DFT results

WPt4Cu in C2/m was studied in DFT (r2SCAN), where its imaginary dielectric function ε2 (interband only) at 0.5 eV equals 90, its imaginary dielectric function ε2 (interband only) at 0.75 eV equals 61, its imaginary dielectric function ε2 (interband only) at 1 eV equals 54, its imaginary dielectric function ε2 (interband only) at 1.25 eV equals 42, its imaginary dielectric function ε2 (interband only) at 1.5 eV equals 35 and its imaginary dielectric function ε2 (interband only) at 2 eV equals 25.
P2 Y1 Zr1 in P4/mmm was studied in DFT (r2SCAN), where its imaginary dielectric function ε2 (interband only) at 3 eV equals 10 and its imaginary dielectric function ε2 (interband only) at 5 eV equals 8.3.
N1 Ti4 in Cmmm was studied in DFT (r2SCAN), where its imaginary dielectric function ε2 (interband only) at 3 eV equals 15 and its imaginary dielectric function ε2 (interband only) at 5 eV equals 7.2.
Within DFT (r2SCAN), Au1 Nd2 O1 P2 in C2/m is found to have an imaginary dielectric function ε2 (interband only) at 0.5 eV of 3.1, an imaginary dielectric function ε2 (interband only) at 0.75 eV of 8.5, an imaginary dielectric function ε2 (interband only) at 1 eV of 5.0, an imaginary dielectric function ε2 (interband only) at 1.25 eV of 3.9, an imaginary dielectric function ε2 (interband only) at 1.5 eV of 6.6 and an imaginary dielectric function ε2 (interband only) at 2 eV of 7.3.